DFT results

* monoclinic Nb$_6$C$_5$ (021) grown on cubic PbTiO$_3$ (100): r2SCAN+rVV10 (remark: this method failed a lab check: work of separation) separation work 2.26 J/m2
* Nb2SbO6F in Imma: DFT-r2SCAN average volume per atom 14 A^3/atom
* Zr2ZnAl2 in C2/m: DFT-r2SCAN L* value 74, a* 2, b* coordinate in CIELAB colour space 4, CIELAB chroma 4
* Mn2RhSi in F-43m: DFT-r2SCAN formation energy per atom -0.4 eV per atom
* Ti$_5$S$_8$ in C2/m: DFT-r2SCAN pressure coefficient dω/dp of the highest optical phonon 4.9 cm-1/GPa, Grüneisen parameter of the highest-frequency mode 0.87, lowest Grüneisen parameter among modes from 50 cm-1 upward 0.7, incompressibility 72 GPa
* Tl$_6$TeO$_{12}$ in R-3, electron transport: HSE06 with spin–orbit coupling Seebeck coefficient at room temperature and a carrier concentration of 1e+18 cm⁻³ -248 μV/K, Seebeck coefficient at room temperature and a carrier concentration of 1e+19 cm⁻³ -89 μV/K, Seebeck coefficient at room temperature and a carrier concentration of 1e+20 cm⁻³ -23 μV/K
* CuNi$_3$Sr$_2$Si$_2$ in P3m1: DFT-r2SCAN T$_c$ (μ* = 0.10) 0.00 K, T$_c$ (μ* = 0.16) 0.00 K
* Al$_4$Sc$_5$Y in P4/mmm: DFT-r2SCAN free-carrier plasma energy without interband screening 2.44 eV, lowest principal unscreened plasma frequency 1.73 eV, energy of the lowest plasmon mode 13.89 eV, Q$_{LSP}$ (−ε′/ε″) at 633 nm 0.06, solar absorptance of an opaque sample 42 %, light transmittance τ$_v$ of a 10 nm layer 21 %
* Sc2IrCrO8 in Cmmm, neutral O vacancy (next to 1 Ir and 2 Sc), 24-atom cell: DFT-PBEsol (remark: doubtful: the cell isn't fully relaxed) electronic DOS in a window of about ±0.4 eV centered on the Fermi energy 0.532 states/eV per atom, electron spin polarization in an energy window around E$_F$ 17.84 %, total spin magnetic moment of the cell 3.65 μB, max. atomic spin moment m$_s$ 1.692 μB
* Nb5Pt3 in Cmmm: DFT-r2SCAN average volume per atom 17 A^3/atom
* LiCa2BiSe4 in P2/m: r2SCAN+rVV10 electric field gradient V$_{zz}$ at Li 0.014 ×10²¹ V/m², η$_Q$(Li) 0.37, magnitude of the Li quadrupole coupling constant 0.014 MHz, highest-frequency Li NQR line 0.007 MHz, electric field gradient V$_{zz}$ at Bi -18.4 ×10²¹ V/m², η$_Q$(Bi) 0.20
* chalcopyrite SnMgP$_2$: DFT-r2SCAN average volume per atom 25 A^3/atom
* SiGe (37.5% Ge)–Si heterointerface grown on Ge(001): HSE06 with spin–orbit coupling conduction band offset ΔE$_c$ (positive if lower in Si$_{0.625}$Ge$_{0.375}$) -0.314 eV, valence band offset ΔE$_v$ (positive if lower in Si) 0.180 eV, computed energy gap of Si$_{0.625}$Ge$_{0.375}$ 0.602 eV, computed energy gap of Si 0.469 eV
* ZnMg$_2$O$_3$ in P-3m1: DFT-r2SCAN theoretical density 4.751 g/cm3, mean NN distance 2.104 Å, unit-cell parameter a 2.991 Å, unit cell dimension c 7.306 Å, mean Zn-site bond distance (CN = 6) 2.135 Å
* LiScO2 in I41/amd, N on O's site: r2SCAN with HSE06 band edges (0/−) level relative to the valence band maximum 2.16 eV, (0/−) level's depth below the conduction band minimum 3.60 eV
* IrRuLaB$_2$ in I-4m2: DFT-r2SCAN formation energy per atom -0.7 eV per atom
* LuSBr in Pmmn: r2SCAN+rVV10 magnitude of the S quadrupole coupling constant 1.67 MHz, highest-frequency S NQR line 0.886 MHz, electric field gradient V$_{zz}$ at Br -9.88 ×10²¹ V/m², η$_Q$(Br) 0.30, magnitude of the Br quadrupole coupling constant 73.7 MHz, highest-frequency Br NQR line 37.4 MHz
* Hg$_2$Cd$_2$SeTe$_3$ in P3m1: DFT (LDA) min. optical phonon freq. at Γ (imag. as negative) 20.26 cm-1
* Mo$_3$Ti in P4/nmm: DFT-PBEsol ρ$_{ph}$(300 K) in the ab plane 6.316 μΩ-cm, c-axis electron-phonon resistivity at room temperature 14.08 μΩ-cm, electron-phonon coupling constant λ 0.282, electron mean free path λ (300 K) 11.46 nm
* Zn$_2$CuCa$_6$ in Immm: DFT-r2SCAN ρλ product along the least favorable axis 32.8 ×10⁻¹⁶ Ω m², transport spin polarization 4 %
* ScCuCaTe$_2$S in Cmcm: DFT-r2SCAN shear modulus 32.5 GPa, E 81.4 GPa, Poisson's ratio ν 0.25, theoretical density 5.11 g/cm3, bulk modulus (K) 55.0 GPa, universal anisotropy 0.18
* PrNaTe$_2$ in Fd-3m: r2SCAN+rVV10 formation energy per atom -1.6 eV per atom
* BiInS3 in Pnma, S on In's site: r2SCAN+rVV10 with HSE06 band edges (+/0) level relative to the valence band maximum 1.35 eV, (+/0) level's depth below the conduction band minimum 0.82 eV, (0/−) level relative to the valence band maximum 1.40 eV, (0/−) level's depth below the conduction band minimum 0.78 eV
* MoW$_2$S$_6$ in P3m1: r2SCAN+rVV10 electric field gradient V$_{zz}$ at Mo -7.72 ×10²¹ V/m², η$_Q$(Mo) 0.00, magnitude of the Mo quadrupole coupling constant 4.11 MHz, highest-frequency Mo NQR line 1.23 MHz
* GaRb$_3$S$_3$ in C2/m: r2SCAN+rVV10 average partial charge on rubidium by Bader partitioning 0.81 e, average partial charge on gallium by Bader partitioning 1.27 e, average partial charge on sulfur by Bader partitioning -1.23 e
* Ta$_2$Zr$_3$Ge$_3$ in P6$_3$/mcm: DFT-r2SCAN Fermi-level DOS including spin-orbit effects 0.50 per eV per atom
* ordered Si$_{0.5}$Ge$_{0.5}$ in P-6m2: WC (remark: doubtful: it includes the strain energy of another functional's geometry) energy difference ΔE with respect to the zincblende phase 7.80 meV/atom
* ScAsO$_3$ in R3m: DFT-r2SCAN theoretical density 3.84 g/cm3, energy relative to competing phases 29 meV/atom, cohesive energy per atom 5.62 eV per atom
* CsAgMn2Cl6 in C2/c: r2SCAN+U+rVV10 computed E$_{gap}$ 3.5 eV
* Al$_2$CoIr$_2$FeZr$_2$ in P-4m2, uniaxially strained by +1.5% along [001]: PBEsol+DMFT largest long-lived d-shell local moment in the paramagnetic state 0.623 μB, largest equal-time local magnetic moment of any d shell 1.705 μB, effective mass enhancement 1.889
* InZnY$_2$ in Fm-3m: DFT-r2SCAN electronic DOS in a window of about ±0.2 eV centered on the Fermi energy 0.632 states/eV per atom, avg. Fermi velocity v$_F$ 3.806 10⁵ m/s, relative energy vs. the P4/mmm polymorph 13.81 meV/atom
* InCoMn$_2$C in P4/mmm: DFT-r2SCAN Re ε$_r$ at 633 nm wavelength 1.1, ε$_2$ at 633 nm 12